DFT results

1. W6Mo2Nb2Ta in Cm, (100) in-plane biaxial strain of -3%: SevenNet-0 (machine-learned potential) volume 16 Å³ per atom